DFT results

Zn2Cu6Mn in C2/m was studied in r2SCAN meta-GGA, where its field gradient Vzz (Mn) equals 0.61 ×10²¹ V/m², its field gradient's asymmetry (Mn) equals 0.54, its quadrupole coupling size (Mn) equals 4.88 MHz, its highest NQR line (Mn) equals 1.39 MHz, its field gradient Vzz (Zn) equals 0.41 ×10²¹ V/m² and its field gradient's asymmetry (Zn) equals 1.
CrPbNaF6 in P-31c was studied in r²SCAN+U, where its field gradient Vzz (Na) equals 0.67 ×10²¹ V/m², its field gradient's asymmetry (Na) equals 0.00, its quadrupole coupling size (Na) equals 1.68 MHz, its highest NQR line (Na) equals 0.838 MHz, its field gradient Vzz (Pb) equals -1.80 ×10²¹ V/m² and its field gradient's asymmetry (Pb) equals 0.00.
Y2PSe in R-3m was studied in r2SCAN meta-GGA, where its field gradient Vzz (Y) equals 0.41 ×10²¹ V/m², its field gradient's asymmetry (Y) equals 0.00, its field gradient Vzz (P) equals 0.41 ×10²¹ V/m², its field gradient's asymmetry (P) equals 0.00, its field gradient Vzz (Se) equals 0.18 ×10²¹ V/m² and its field gradient's asymmetry (Se) equals 0.00.
Co2FeGe in P4/mmm was studied in r2SCAN meta-GGA, where its field gradient Vzz (Ge) equals 4.86 ×10²¹ V/m², its field gradient's asymmetry (Ge) equals 0.00, its quadrupole coupling size (Ge) equals 23.0 MHz and its highest NQR line (Ge) equals 3.84 MHz.
Within r2SCAN meta-GGA, Ta2V11 in R-3m is found to have a field gradient Vzz (Ta) of 3.97 ×10²¹ V/m², a field gradient's asymmetry (Ta) of 0.00, a quadrupole coupling size (Ta) of 304 MHz and a highest NQR line (Ta) of 65.2 MHz.
Within r2SCAN meta-GGA, AlGa2Pt2PdZr3 in Amm2 is found to have a field gradient Vzz (Pd) of 7.07 ×10²¹ V/m², a field gradient's asymmetry (Pd) of 0.19, a quadrupole coupling size (Pd) of 113 MHz, a highest NQR line (Pd) of 33.6 MHz, a field gradient Vzz (Ga) of -2.50 ×10²¹ V/m² and a field gradient's asymmetry (Ga) of 0.75.
BaMnF5 in P212121 was studied in r²SCAN+U, where its field gradient Vzz (Ba) equals 2.60 ×10²¹ V/m², its field gradient's asymmetry (Ba) equals 0.77, its quadrupole coupling size (Ba) equals 14.9 MHz, its highest NQR line (Ba) equals 8.13 MHz, its field gradient Vzz (Mn) equals -5.61 ×10²¹ V/m² and its field gradient's asymmetry (Mn) equals 0.29.
C16H12BrNO2 in P-1 was studied in r²SCAN+rVV10, where its field gradient Vzz (N) equals -8.64 ×10²¹ V/m², its field gradient's asymmetry (N) equals 0.09, its quadrupole coupling size (N) equals 4.27 MHz, its highest NQR line (N) equals 3.30 MHz, its field gradient Vzz (Br) equals 82.5 ×10²¹ V/m² and its field gradient's asymmetry (Br) equals 0.08.
Ba8RhAu2Zn in P2/m was studied in r2SCAN meta-GGA, where its field gradient Vzz (Zn) equals -1.74 ×10²¹ V/m², its quadrupole coupling size (Zn) equals 5.14 MHz and its highest NQR line (Zn) equals 1.46 MHz.
Ti3Nb4Mo2 in C2/m was studied in r2SCAN meta-GGA, where its field gradient Vzz (Mo) equals 4.00 ×10²¹ V/m², its field gradient's asymmetry (Mo) equals 0.65, its quadrupole coupling size (Mo) equals 2.13 MHz and its highest NQR line (Mo) equals 0.597 MHz.
Within r2SCAN meta-GGA, Al5Cu in P4/mmm is found to have a field gradient Vzz (Cu) of 0.52 ×10²¹ V/m², a field gradient's asymmetry (Cu) of 0.00, a quadrupole coupling size (Cu) of 2.79 MHz and a highest NQR line (Cu) of 1.39 MHz.
C24H18Cu2I2N4O3 in C2 was studied in r²SCAN+rVV10, where its field gradient Vzz (Cu) equals -5.51 ×10²¹ V/m², its field gradient's asymmetry (Cu) equals 0.38, its quadrupole coupling size (Cu) equals 29.3 MHz, its highest NQR line (Cu) equals 15.0 MHz, its field gradient Vzz (I) equals -26.3 ×10²¹ V/m² and its field gradient's asymmetry (I) equals 0.70.
MnBi6Se10 in R-3m was studied in r²SCAN+rVV10, where its field gradient Vzz (Mn) equals 1.00 ×10²¹ V/m², its field gradient's asymmetry (Mn) equals 0.00, its quadrupole coupling size (Mn) equals 7.96 MHz and its highest NQR line (Mn) equals 2.39 MHz.
Bi2PdZr6 in P-62m was studied in r2SCAN meta-GGA, where its field gradient Vzz (Pd) equals 14.7 ×10²¹ V/m², its field gradient's asymmetry (Pd) equals 0.00, its quadrupole coupling size (Pd) equals 234 MHz, its highest NQR line (Pd) equals 70.3 MHz, its field gradient Vzz (Bi) equals 5.16 ×10²¹ V/m² and its field gradient's asymmetry (Bi) equals 0.00.
In3PdCa2 in Pmm2 was studied in r2SCAN meta-GGA, where its field gradient Vzz (Pd) equals 6.63 ×10²¹ V/m², its field gradient's asymmetry (Pd) equals 0.70, its quadrupole coupling size (Pd) equals 106 MHz and its highest NQR line (Pd) equals 29.4 MHz.
Within r2SCAN meta-GGA, Sr2ZnIn3 in Cm is found to have a field gradient Vzz (Zn) of 2.33 ×10²¹ V/m², a field gradient's asymmetry (Zn) of 0.16, a quadrupole coupling size (Zn) of 6.86 MHz and a highest NQR line (Zn) of 2.05 MHz.
Within r²SCAN+rVV10, CuC10N2H8Br4 in P-1 is found to have a field gradient Vzz (N) of -5.21 ×10²¹ V/m², a field gradient's asymmetry (N) of 0.18, a quadrupole coupling size (N) of 2.58 MHz, a highest NQR line (N) of 2.05 MHz, a field gradient Vzz (Cu) of -4.13 ×10²¹ V/m² and a field gradient's asymmetry (Cu) of 0.31.
Within r2SCAN meta-GGA, PtFeSc4 in C2/c is found to have a field gradient Vzz (Fe) of -4.26 ×10²¹ V/m² and a field gradient's asymmetry (Fe) of 0.10.
Co3HfSi2 in P6/mmm was studied in r2SCAN meta-GGA, where its field gradient Vzz (Hf) equals 4.18 ×10²¹ V/m², its field gradient's asymmetry (Hf) equals 0.00, its quadrupole coupling size (Hf) equals 341 MHz, its highest NQR line (Hf) equals 73.0 MHz, its field gradient Vzz (Co) equals -0.51 ×10²¹ V/m² and its field gradient's asymmetry (Co) equals 0.30.
Within r2SCAN meta-GGA, Ga2AuTi5 in I4/mcm is found to have a field gradient Vzz (Ga) of -4.87 ×10²¹ V/m², a field gradient's asymmetry (Ga) of 0.24, a quadrupole coupling size (Ga) of 20.1 MHz and a highest NQR line (Ga) of 10.2 MHz.
LaSr7 in Fm-3m was studied in r2SCAN meta-GGA, where its field gradient Vzz (La) equals 0.00 ×10²¹ V/m².
Sn3Rh4Ca2Sb in P-4m2 was studied in r2SCAN meta-GGA, where its field gradient Vzz (Ca) equals 0.52 ×10²¹ V/m², its field gradient's asymmetry (Ca) equals 0.68, its quadrupole coupling size (Ca) equals 0.517 MHz, its highest NQR line (Ca) equals 0.105 MHz, its field gradient Vzz (Sb) equals -13.2 ×10²¹ V/m² and its field gradient's asymmetry (Sb) equals 0.00.
Within r2SCAN meta-GGA, AgYCaS3 in Cmcm is found to have a field gradient Vzz (Y) of 5.15 ×10²¹ V/m² and a field gradient's asymmetry (Y) of 0.15.
PtGd in Pnma was studied in r2SCAN meta-GGA, where its field gradient Vzz (Gd) equals 7.60 ×10²¹ V/m², its field gradient's asymmetry (Gd) equals 0.81, its quadrupole coupling size (Gd) equals 233 MHz and its highest NQR line (Gd) equals 129 MHz.
Within r2SCAN meta-GGA, Ni2CoCr in I-4m2 is found to have a field gradient Vzz (Cr) of -0.89 ×10²¹ V/m², a field gradient's asymmetry (Cr) of 0.00, a quadrupole coupling size (Cr) of 3.23 MHz, a highest NQR line (Cr) of 1.61 MHz, a field gradient Vzz (Co) of -0.87 ×10²¹ V/m² and a field gradient's asymmetry (Co) of 0.00.
Within r2SCAN meta-GGA, Ga2YCa in P4/mmm is found to have a field gradient Vzz (Ca) of -0.42 ×10²¹ V/m², a field gradient's asymmetry (Ca) of 0.00, a quadrupole coupling size (Ca) of 0.412 MHz, a highest NQR line (Ca) of 0.088 MHz, a field gradient Vzz (Y) of 2.80 ×10²¹ V/m² and a field gradient's asymmetry (Y) of 0.00.
Zn2Sr in Imma was studied in r2SCAN meta-GGA, where its field gradient Vzz (Sr) equals 2.27 ×10²¹ V/m², its field gradient's asymmetry (Sr) equals 0.29, its quadrupole coupling size (Sr) equals 16.7 MHz, its highest NQR line (Sr) equals 2.77 MHz, its field gradient Vzz (Zn) equals 1.87 ×10²¹ V/m² and its field gradient's asymmetry (Zn) equals 0.70.
Within r²SCAN+U, AuFeO3 in C2/m is found to have a field gradient Vzz (Fe) of 4.39 ×10²¹ V/m² and a field gradient's asymmetry (Fe) of 0.93.
Within r2SCAN meta-GGA, SnScCa in P4/nmm is found to have a field gradient Vzz (Ca) of -0.79 ×10²¹ V/m², a field gradient's asymmetry (Ca) of 0.00, a quadrupole coupling size (Ca) of 0.782 MHz, a highest NQR line (Ca) of 0.168 MHz, a field gradient Vzz (Sc) of 0.79 ×10²¹ V/m² and a field gradient's asymmetry (Sc) of 0.00.
Within r2SCAN meta-GGA, ScHf5Ir6 in Immm is found to have a field gradient Vzz (Sc) of -1.63 ×10²¹ V/m², a field gradient's asymmetry (Sc) of 0.44, a quadrupole coupling size (Sc) of 8.65 MHz and a highest NQR line (Sc) of 1.82 MHz.
Within r2SCAN meta-GGA, In2MgS4 in Pnma is found to have a field gradient Vzz (Mg) of -0.73 ×10²¹ V/m², a field gradient's asymmetry (Mg) of 0.30, a quadrupole coupling size (Mg) of 3.51 MHz and a highest NQR line (Mg) of 1.04 MHz.
Within r2SCAN meta-GGA, rutile-type ZrO2 is found to have a field gradient Vzz (Zr) of 6.92 ×10²¹ V/m², a field gradient's asymmetry (Zr) of 0.78, a quadrupole coupling size (Zr) of 29.5 MHz, a highest NQR line (Zr) of 8.08 MHz, a field gradient Vzz (O) of -1.19 ×10²¹ V/m² and a field gradient's asymmetry (O) of 0.51.